First-principles data

Calculations on a missing Te atom (V_Te) in Bi₃InTe₆ (R3m) (Wyckoff 3a (0, 0, 0.2), at the chemical potential limit that most favors the defect) with r2SCAN+rVV10 with HSE06 band edges (remark: further charges may be stable) yield a formation energy for E_F in the middle of the band gap of 0.97 eV.
With r2SCAN with HSE06 band edges, we obtain for In vacancy in InSiO3 (P-31m) (in the growth that favours it most) a formation energy for E_F in the middle of the band gap of 5.61 eV.